DFT results

## PZT 60/40 (No. 35)
DFT-r2SCAN results
titanium electric field gradient (Vzz): 1.96 ×10²¹ V/m²
EFG asymmetry (Ti): 0.26
Ti quadrupolar coupling constant CQ (absolute value): 11.7 MHz
highest zero-field quadrupole resonance frequency of the Ti nuclei: 2.49 MHz

## ScCo5Zn7 (No. 44)
DFT-r2SCAN results
scandium electric field gradient (Vzz): 1.60 ×10²¹ V/m²
EFG asymmetry (Sc): 0.34
Sc quadrupolar coupling constant CQ (absolute value): 8.51 MHz
highest zero-field quadrupole resonance frequency of the Sc nuclei: 1.80 MHz